r²SCAN+rVV10 gives monoclinic Tl(NH3)2Cl (space group C2/c, #15) an electron effective mass along b of 1.4 m_e, an effective electron mass m*_e (∥ [10−1]) of 1.6 m_e and an effective mass of electrons at an angle of 26° to [101] of 2.2 m_e.
DFT (r2SCAN) gives monoclinic AcCuIO6 (space group C2, #5) an effective electron mass at 9° to the a* axis of 3.0 m_e, an effective electron mass at 9° to the c direction of 14 m_e and an electron effective mass along b of 24 m_e.